Compound & Symmetry & Theory & Result \\
\hline
In2SnSi3O11 & P1 & SevenNet-l3i5+D3(BJ) (machine-learned potential) & volume of the unit cell 244.8 Å³; number of formula units Z 1 \\
GaAgGeO4 & I-4, No. 82 & PBEsol & volume of the unit cell 204.5 Å³; number of atoms in the cell 14 \\
UB4 & P4/mbm & PBE & volume of the unit cell 195.8 Å³; number of atoms in the cell 20; volume per atom 9.790 Å³ \\
Al3GaO6 & Cm, No. 8 & PET-MAD-S 1.6 (machine-learned potential) & unit-cell volume (20 atoms) 192.3 Å³; volume per atom 9.613 Å³ \\